DFT results

Sc4Ir5Zn (space group P4/mmm) / r2SCAN / scandium 3d density of states at the Fermi energy per eV per scandium atom: 0.16 / iridium 5d density of states at the Fermi energy per eV per iridium atom: 0.17 / zinc 3d density of states at the Fermi energy per eV per zinc atom: 0.009
VNiIr2 (space group P4/mmm) / r2SCAN / vanadium 3d density of states at the Fermi energy per eV per vanadium atom: 0.97 / nickel 3d density of states at the Fermi energy per eV per nickel atom: 0.87 / iridium 5d density of states at the Fermi energy per eV per iridium atom: 0.78
CrTiS3 (space group R-3) / r2SCAN / chromium 3d density of states at the Fermi energy per eV per chromium atom: 0.17 / titanium 3d density of states at the Fermi energy per eV per titanium atom: 0.71 / sulfur 3p density of states at the Fermi energy per eV per sulfur atom: 0.067
Ti3Zn4 (space group R-3) / r2SCAN / titanium 3d density of states at the Fermi energy per eV per titanium atom: 1.11 / zinc 3d density of states at the Fermi energy per eV per zinc atom: 0.014
YScTa2Ge2 (space group P4mm) / r2SCAN / yttrium 4d density of states at the Fermi energy per eV per yttrium atom: 0.47 / scandium 3d density of states at the Fermi energy per eV per scandium atom: 0.52 / tantalum 5d density of states at the Fermi energy per eV per tantalum atom: 0.43 / germanium 4s density of states at the Fermi energy per eV per germanium atom: 0.005 / germanium 4p density of states at the Fermi energy per eV per germanium atom: 0.064
Ca2Ni2Zn (space group Immm) / r2SCAN / calcium 3d density of states at the Fermi energy per eV per calcium atom: 0.33 / nickel 3d density of states at the Fermi energy per eV per nickel atom: 0.43 / zinc 3d density of states at the Fermi energy per eV per zinc atom: 0.012
DyRh3Si2 (space group P6/mmm) / r2SCAN / dysprosium 5d density of states at the Fermi energy per eV per dysprosium atom: 0.25 / rhodium 4d density of states at the Fermi energy per eV per rhodium atom: 0.20 / silicon 3p density of states at the Fermi energy per eV per silicon atom: 0.20
YPd12Bi3 (space group P4/mmm) / r2SCAN / yttrium 4d density of states at the Fermi energy per eV per yttrium atom: 0.22 / palladium 4d density of states at the Fermi energy per eV per palladium atom: 0.36 / bismuth 6s density of states at the Fermi energy per eV per bismuth atom: 0.043 / bismuth 6p density of states at the Fermi energy per eV per bismuth atom: 0.81
Zr6Rh7Ga16 (space group Fm-3m) / r2SCAN / zirconium 4d density of states at the Fermi energy per eV per zirconium atom: 1.18 / rhodium 4d density of states at the Fermi energy per eV per rhodium atom: 0.53 / gallium 4s density of states at the Fermi energy per eV per gallium atom: 0.072 / gallium 4p density of states at the Fermi energy per eV per gallium atom: 0.23
TaNiCu (space group P-6m2) / r2SCAN / tantalum 5d density of states at the Fermi energy per eV per tantalum atom: 0.90 / nickel 3d density of states at the Fermi energy per eV per nickel atom: 0.65 / copper 3d density of states at the Fermi energy per eV per copper atom: 0.093
La2CoRh3As4 (space group P-4m2) / r2SCAN / lanthanum 5d density of states at the Fermi energy per eV per lanthanum atom: 0.46 / lanthanum 4f density of states at the Fermi energy per eV per lanthanum atom: 0.081 / cobalt 3d density of states at the Fermi energy per eV per cobalt atom: 0.62 / rhodium 4d density of states at the Fermi energy per eV per rhodium atom: 0.38 / arsenic 4s density of states at the Fermi energy per eV per arsenic atom: 0.032 / arsenic 4p density of states at the Fermi energy per eV per arsenic atom: 0.24
Ca2NiAsN (space group P4/mmm) / r2SCAN / calcium 3d density of states at the Fermi energy per eV per calcium atom: 0.11 / nickel 3d density of states at the Fermi energy per eV per nickel atom: 0.78 / arsenic 4s density of states at the Fermi energy per eV per arsenic atom: 0.011 / arsenic 4p density of states at the Fermi energy per eV per arsenic atom: 0.50 / nitrogen 2p density of states at the Fermi energy per eV per nitrogen atom: 0.42